Computed values

With r2SCAN, we obtain for CrAu5 (space group No. 12) an energy above hull (E_hull) of 19 meV/atom, a cohesive energy Ec of 3.48 eV/atom, a DOS at EF of 0.29 per eV per atom, a Sommerfeld constant without mass enhancement of 4.08 mJ/(mol K²), a theoretical density of 16.68 g/cm3 and an energy of formation including the spin-orbit interaction of -0.054 eV/atom.